Formula, Symmetry, Method, Result
Ir17Nb2Cs, "P-3m1, No. 164", r²SCAN, unit cell volume (20 atoms) 390.8 Å³
Co2YSi2, "I4/mmm, No. 139", PBEsol, unit cell volume (Z = 2) 142.1 Å³